Computed values

Calculations on TaNbCSe2 (C2/m) with r2SCAN+D3(BJ)+SOC (remark: doubtful: it includes the strain energy of another functional's geometry) yield a mixing energy relative to Nb2CSe2 and Ta2CSe2 in the R-3m structure of -1.915 meV/atom.